With GGA-PBEsol, we obtain for Ba2SnAs2 (space group Cmc21) a volume of the unit cell of 636.1 Å³, a number of formula units Z of 4 and a volume per atom of 31.81 Å³. With SevenNet-l3i5 (machine-learned potential), we obtain for Au (space group Im-3m) a unit cell volume of 36.59 Å³ and a number of atoms in the cell of 2. With PET-OMAD-S (machine-learned potential), we obtain for Pt2Ag7 (space group P-62m) a cell volume (Z = 1) of 147.2 Å³. With MACE-MPA-0 (machine-learned potential), we obtain for Nd2ScNO3 (space group I4mm) a conventional cell volume of 200.6 Å³, a number of formula units Z of 2 and a volume per atom of 14.33 Å³. Calculations on In2GaAlP4 (space group Cm) with GGA-PBEsol yield a unit cell volume of 364.2 Å³, a number of atoms in the cell of 16 and a volume per atom of 22.76 Å³. With r2SCAN+rVV10, we obtain for Co3Pd2Pt3 (space group P3m1) a volume of the conventional unit cell of 109.1 Å³ and a number of atoms in the cell of 8. With CHGNet 0.3.0 (machine-learned potential), we obtain for L10 MnGa (space group P4/mmm) a cell volume V (2 atoms) of 27.14 Å³. With r²SCAN, we obtain for LaMgPtGe2 (space group I-4m2) a unit cell volume (10 atoms) of 200.3 Å³. With MACE-MPA-0 (machine-learned potential), we obtain for RuIn2 (space group Fddd) a unit-cell volume (24 atoms) of 447.5 Å³. Calculations on KAuC2 (space group P4/mmm) with PET-OMAD-S (machine-learned potential) yield a unit cell volume of 92.40 Å³ and a number of formula units Z of 1. With r²SCAN, we obtain for WCr3 (space group P4/mmm) a unit cell volume (4 atoms) of 53.40 Å³. With r2SCAN+rVV10, we obtain for BaLa2O2F4 (space group P4/nmm) a volume of the conventional unit cell of 305.3 Å³ and a number of formula units Z of 2.